Simulation summary

| Formula | Symmetry | System | Method | Remark | Magnetic moment [μB per atom] |
|---|---|---|---|---|---|
| Mn2CoZn | P4mm | - | WC | - | 1.66 |
| Fe2PtAu3Ir2 | Pmmm | +1.6% biaxial strain in the (010) plane | v2-sregTM | - | 1.06 |
| GaAl3O6 | Pna2_1 | - | DFT-r2SCAN | - | 0.00 |
| CsCuRuF6 | C2/c | - | DFT-r2SCAN | - | 0.00 |
| Y4SnGeN | Cmcm | - | DFT-r2SCAN | - | 0.07 |
| MnPd4Bi | C2/m | - | DFT-r2SCAN | - | 0.00 |
| Mo5S16 | P1 | - | r²SCAN+rVV10 | - | 0.00 |
| CuSc15O24 | R-3 | - | DFT-r2SCAN | the magnetic order is undecided | 0.05 |
| Pa2SbN2 | I4/mmm | - | DFT-r2SCAN | - | 0.20 |
| TiCrP8 | C2 | - | MS-PBEl | - | 0.12 |
| CsK2MnO4 | I-42m | - | optB86b-vdW+U+SOC | - | 0.25 |
| La3S4 | I-43d | - | DFT-HSE06 | - | 0.00 |
| LaCoSn2 | Pnma | - | DFT-r2SCAN | - | 0.00 |
| VRhSb | F-43m | - | DFT-r2SCAN | - | 0.00 |
| Rb2CrU3O12 | R-3m | - | r²SCAN+U | - | 0.11 |
| Ba3ZnTa2O9 | P-3m1 | - | DFT-r2SCAN | - | 0.00 |